intermetallic Ti4Ga3 [P6/mmm, no. 191] | r²SCAN | magnetic moment per formula unit 0.00 μB
lanthanum bismuth oxide La3BiO7 [Cmcm, no. 63] | r²SCANh | total spin moment 0.00 μB per formula unit
vanadium iron oxide VFeO3 [R32, no. 155] | GGA-PBE | total magnetization per formula unit 4.82 μ_B
SbOCl (antimonyl chloride) [C2/m, no. 12] | r²SCAN+rVV10 | total spin moment per formula unit 0.00 μB
zinc manganese telluride Zn4MnTe5 [Cm, no. 8] | r²SCAN+rVV10 | total magnetic moment 0.00 μB per formula unit
SrV2P4O14 [P-1] | GGA-PBEsol | net moment per formula unit 4.00 μB
cesium scandium cobalt bromide Cs2ScCoBr6 [P-3m1, no. 164] | HSE (remark: another spin order may be lower) | total magnetic moment per formula unit 2.0 μB
beta-IrTi [Pm-3m, no. 221] | r²SCAN+rVV10 | total spin moment 0.7 μB/formula unit